First-principles data

delafossite-type CuNbN₂ by HSE06 with spin–orbit coupling -> σa/τ (undoped, 600 K) 0.00013 ×10¹⁸ per Ω m s, σa/τ (undoped, 900 K) 0.010 ×10¹⁸ per Ω m s, undoped conductivity σ along lattice vector c divided by scattering time τ at 600 K 7.7e-05 ×10¹⁸ per Ω m s, undoped conductivity σ along lattice vector c divided by scattering time τ at 900 K 0.0069 ×10¹⁸ per Ω m s
Ba₂YGaTe₅ (Cmc2₁, no. 36) by r²SCAN with spin–orbit coupling (remark: The undoped crystal's own electrons and holes change the coefficient by 10 μV/K or more up to 10¹⁸ per cm³ at 600 K and up to 10¹⁹ at 900 K, and the second set's often at heavier doping and lower temperature too. Those values, of which some even have their sign reversed, hang on the gap, and on giving electrons and holes the same relaxation time. r2SCAN usually makes a gap too narrow. HSE06 gives these bands a gap of 0.82 eV) -> intrinsic conductivity per unit relaxation time (σ/τ) at T = 300 K 7.6e-05 ×10¹⁸ per Ω m s, intrinsic conductivity per unit relaxation time (σ/τ) at T = 600 K 0.027 ×10¹⁸ per Ω m s, intrinsic conductivity per unit relaxation time (σ/τ) at T = 900 K 0.25 ×10¹⁸ per Ω m s